Tl5USe4 (space group C2/m, No. 12) by r2SCAN+rVV10 -> energy above hull 41 meV/atom, cohesive energy 3.59 eV/atom, states at Fermi level 0.23 per eV per atom, unenhanced Sommerfeld coefficient 5.5 mJ/(mol K²), density 8.62 g/cm³, formation energy with spin-orbit coupling -0.673 eV/atom